Calculated properties

Calculations on Ba4Ga2Al3 (space group C2/m, monoclinic) with r2SCAN meta-GGA yield an energy of formation of -0.31 eV per atom. Calculations on Mo2TiVO8 (space group Cmmm, orthorhombic) with HSE06 hybrid DFT (remark: not the ground state) yield an energy of formation of -2.38 eV per atom. With TM, we obtain for Y4BiAsO4 (space group Cmmm, orthorhombic) an energy of formation of -2.78 eV per atom. Calculations on CaAu9Bi2 (space group R-3m, rhombohedral) with r2SCAN meta-GGA yield an energy of formation of -0.20 eV per atom.